[r2SCAN] rhombohedral Sc4MgIr2Zn intermetallic (space group R-3m): real part ε_1 of the complex permittivity for 633 nm light = 3.0, ε_2 at 633 nm = 12
[r2SCAN] trigonal Li3ScF6 (lithium scandium fluoride) (space group P-3c1): nearest-neighbour Li–F distance = 1.91 angstrom, nearest-neighbour Sc–F distance = 2.01 angstrom
[r²SCAN+rVV10] trigonal PdAu2Te6 (palladium gold telluride) (space group P-31m): reflectance at 450 nm = 77 %, reflectance at 550 nm = 83 %, reflectance at 633 nm = 84 %, reflectance at 650 nm = 84 %
[r2SCAN] cubic Ba2 O6 Pr1 Sb1 (space group Fm-3m) (remark: has imaginary modes; without LO-TO splitting): highest phonon wavenumber at q = 0 (without LO–TO splitting) = 763 1/cm
[r2SCAN] monoclinic Li5TaO5 (lithium tantalum oxide) (space group C2/c): max. polar LO freq. = 845 1/cm
[r2SCAN] tetragonal Hg3BeS4 (mercury beryllium sulfide) (space group I-42m) (remark: signs depend on the cell's orientation): Pockels coefficient r41 = 12.0 pm/V, Pockels coefficient r63 = 11.7 pm/V
[r²SCAN + SOC] cubic Ge1 Hf3 O8 (space group P-43m), n-type conduction: thermoelectric power at 600 K and a carrier density of 1e+18 cm⁻³ = -710 μV/K, thermoelectric power at 600 K and a carrier density of 1e+19 cm⁻³ = -512 μV/K, thermoelectric power at 600 K and a carrier density of 1e+20 cm⁻³ = -316 μV/K, thermoelectric power at 600 K and a carrier density of 1e+21 cm⁻³ = -138 μV/K
[PBEsol] BaZnGa2Al (space group I-4m2): lowest Γ-point phonon frequency excluding acoustic modes (imaginary reported as negative) = 73.01 1/cm